Computed values

Hf5ZrRu4 in P4/mmm by r²SCAN => real part of the dielectric function at 633 nm 4.7, dielectric loss factor ε″ at 633 nm wavelength 24
FePtAl2 in P4/mmm by r²SCAN => ΔH_f -0.67 eV atom⁻¹
In3AlO6 in R-3 by MACE-MPA-0 (machine-learned potential) => ΔH_f -2.07 eV atom⁻¹
Cs2CmCl8 in C2/m by r²SCAN+rVV10 => M_tot 6 μB per formula unit, magnetization 0.19 T, spin polarization at E_F 100 %
MgCdSi2As4 in I-4 by HSE06 => calculated electronic band gap 1.89 eV
MgAgIn2 in R-3m by r²SCAN => plasma frequency 6.94 eV, root-mean-square Fermi velocity 10.8 ×10⁵ m/s, ρ_0 × λ 11.8 ×10⁻¹⁶ Ω m², plasma frequency along the direction where it is lowest 5.57 eV, maximum plasma frequency 7.53 eV, ρ × λ (best axis) 10.4 ×10⁻¹⁶ Ω m²
NiSnO3 in R3c by HSE06 (remark: not the ground state) => max. atomic spin moment m_s 1.743 Bohr magnetons
Cs2Pt(BrO3)6 in R-3 by r²SCAN => ΔH_f -0.17 eV atom⁻¹
B4PAs2Sb in Pmm2, -0.5% biaxial strain in the (100) plane by r²SCAN (remark: without LO-TO splitting) => maximum zone-center phonon frequency (no LO-TO splitting) 738 cm^-1
R-3m YOF(0001) on Fd-3m Si(100), fit 3 by r²SCAN+rVV10 => shortest nearest-neighbour distance across the interface 1.74 Å, interfacial dipole shift -1.71 eV
ZnAlPS in R3m by TASK => electron effective mass m* 0.37 m_e
AgZn4Ga5 in C2/m by r²SCAN => ρλ along the worst axis 12.2 ×10⁻¹⁶ Ω m²
UPt2In in I4/mmm, +3% biaxial strain in the (001) plane, other dimensions held by PBEsol => net magnetization 0.00 Bohr magnetons per atom
PbZnTe2 in P4/mmm by PET-OMat-S (machine-learned potential) (remark: without LO-TO splitting) => maximum zone-center phonon frequency (no LO-TO splitting) 114 cm^-1
FeNpO4 in P21/c by r²SCAN+U => volume 12.9 Å3/atom
SrAg6Sb2 in P4/mmm by r²SCAN => electric field gradient (EFG) V_zz at strontium nuclei 1.37 ×10²¹ V/m², Sr quadrupolar asymmetry parameter η_Q 0.00, Sr quadrupolar coupling constant C_Q (absolute value) 10.1 MHz, highest nuclear quadrupole resonance frequency of strontium 1.69 MHz, electric field gradient (EFG) V_zz at antimony nuclei 26.8 ×10²¹ V/m², Sb quadrupolar asymmetry parameter η_Q 0.00
In2SnO5 in Cmcm, at 600 K by r²SCAN => frequency ω at which the normalized cumulative κ_L reaches 50% 61 cm^-1, frequency ω at which the normalized cumulative κ_L reaches 90% 201 cm^-1
Y5Rh4Zn in P4/mmm by r²SCAN => elastic shear modulus 38.1 GPa, E-modulus 102 GPa, transverse contraction ratio 0.33, density ρ 7.48 g/cm³, K 102 GPa, A_U 0.15
MgSb2O6 in P42/mnm by DD-r²SCANH with spin-orbit coupling => DD-r²SCANH E_g(min. direct) − E_g(fundamental) 0.00 eV
NaAgNpCl6 in P-31c by r²SCAN+rVV10 => net magnetization 0.33 Bohr magnetons per atom
Zn3Ga2Al3 in Cmcm by r²SCAN => spectral position of the reflectivity minimum 670 nm, reflectance at the local minimum of the reflection spectrum 79 %
CsMoO2Cl3 in Imma by r²SCAN+rVV10 => electron effective mass m* 2.90 m_e
SrTa2Nb2O6 in P4/mmm by r²SCAN => electric field gradient (EFG) V_zz at strontium nuclei 0.04 ×10²¹ V/m², Sr quadrupolar asymmetry parameter η_Q 0.00, Sr quadrupolar coupling constant C_Q (absolute value) 0.321 MHz, highest nuclear quadrupole resonance frequency of strontium 0.054 MHz, electric field gradient (EFG) V_zz at tantalum nuclei -27.4 ×10²¹ V/m², Ta quadrupolar asymmetry parameter η_Q 0.00
a-In2O3-ZnO (31.9 mol% ZnO, balance In2O3) by r²SCAN+rVV10 (remark: a learned potential made the glass) => Cahill minimum lattice thermal conductivity at 300 K 0.90 W/(m K), high-temperature k_min from the Cahill model 1.0 W/(m K), longitudinal sound velocity 5.01 km s⁻¹, v_T 2.48 km s⁻¹